W-Ru-Al compound W₂Ru₃Al₃ (Amm2, No. 38); PBEsol+DMFT; Sommerfeld coefficient γ 9.904 mJ/(mol K²)
HfTi₃C₃Si (R3m, No. 160), +1% [0001] uniaxial strain, lateral dimensions fixed; PBEsol+DMFT; Sommerfeld coefficient γ 6.456 mJ/(mol K²)
Y-Rh-Ga compound YRh₂Ga₂ (Fmmm, No. 69); PBEsol+DMFT; Sommerfeld coefficient γ 5.785 mJ/(mol K²)
tantalum chromium gallium carbide (TaCrGaC) (P3̄m1, No. 164), (112̄0) surface plane, 4.5 Å thick film; PBEsol+DMFT; Sommerfeld coefficient γ 15.676 mJ/(mol K²)
CaRh2Ge2 (I4/mmm); PBEsol+DMFT; Sommerfeld coefficient γ 3.800 mJ/(mol K²)
Co-Ni compound CoNi (P3̄m1, No. 164); PBEsol+DMFT; Sommerfeld coefficient γ 29.14 mJ/(mol K²)
strontium nickel carbide (SrNiC) (P4₂/mmc, No. 131); PBEsol+DMFT; Sommerfeld coefficient γ 4.113 mJ/(mol K²)
Fe-Co compound FeCo₃ (P6̄m2, No. 187); PBEsol+DMFT; Sommerfeld coefficient γ 48.92 mJ/(mol K²)
Nb-Mg compound Nb₂Mg (I4/mmm, No. 139); PBEsol+DMFT; Sommerfeld coefficient γ 9.801 mJ/(mol K²)
Co2RuNiCu3 (Amm2); PBEsol+DMFT; Sommerfeld coefficient γ 32.725 mJ/(mol K²)
BaFe₂PAs (I4mm, No. 107); PBEsol+DMFT; Sommerfeld coefficient γ 9.645 mJ/(mol K²)
L12 Ni3Co (Pm-3m); PBEsol+DMFT; Sommerfeld coefficient γ 113.04 mJ/(mol K²)
Co-Ni-Al compound CoNi₂Al₂ (I4/mmm, No. 139); PBEsol+DMFT; Sommerfeld coefficient γ 7.640 mJ/(mol K²)
cobalt titanium sulfide (CoTi₂S₄) (C2/m, No. 12); PBEsol+DMFT; Sommerfeld coefficient γ 25.781 mJ/(mol K²)
hafnium vanadium phosphide (HfV₃P₂) (I4mm, No. 107), (110) in-plane biaxial strain of -1.5%; PBEsol+DMFT; Sommerfeld coefficient γ 15.090 mJ/(mol K²)
HfNi8 (I4/mmm); PBEsol+DMFT; Sommerfeld coefficient γ 66.978 mJ/(mol K²)
ZnRhIn2 (P4/mmm); PBEsol+DMFT; Sommerfeld coefficient γ 3.636 mJ/(mol K²)
lanthanum molybdenum nitride (LaMoN₂) (P4/mmm, No. 123); PBEsol+DMFT; Sommerfeld coefficient γ 3.568 mJ/(mol K²)
hafnium niobium iridium oxide (HfNb₂IrO₈) (Cmmm, No. 65); PBEsol+DMFT; Sommerfeld coefficient γ 5.09 mJ/(mol K²)
TiV3S2Se4Te2 (P3m1); PBEsol+DMFT; Sommerfeld coefficient γ 48.28 mJ/(mol K²)
W-Ir-Co compound WIr₃Co₂, (110) slab, roughly 8 angstroms thick, using the ordered phase's crystallographic axes, outermost cobalt atoms replaced by nickel; PBEsol+DMFT; Sommerfeld coefficient γ 32.004 mJ/(mol K²)
Nb4N5 (I4/m), -1.6% biaxial strain in the (001) plane; PBEsol+DMFT; Sommerfeld coefficient γ 3.942 mJ/(mol K²)
Co-Ni-Cu compound CoNi₃Cu₄ (Cmm2, No. 35); PBEsol+DMFT; Sommerfeld coefficient γ 95.12 mJ/(mol K²)
NbS (P-6m2), +0.75% uniaxial strain along [1-100]; PBEsol+DMFT; Sommerfeld coefficient γ 3.726 mJ/(mol K²)